[GAM] trigonal WTiSi3C5 [P3m1], N substituting for C (NC) (next to 1 Si and 3 Ti), 1 of 20 replaced (remark: doubtful: the cells may differ in a second way, such as a distortion that only some of them made, so their differences needn't come from the stated change): substitution energy E_sub = -2.43 eV
[DFT-LDA] ramsdellite titanium dioxide, Ce substituting for Ti (CeTi), 1 of 8 replaced (remark: doubtful: it includes the strain energy of another functional's geometry): substitution energy E_sub = 0.40 eV